WC gives KRbHgTe in F-43m a reciprocal of the direction-averaged inverse hole effective mass of 0.549 m_e, a shear modulus (VRH average) of 9.48 GPa, a VRH-averaged elastic modulus E of 23.81 GPa, an elastic modulus C11 of 24.85 GPa and an elastic modulus C12 of 11.93 GPa.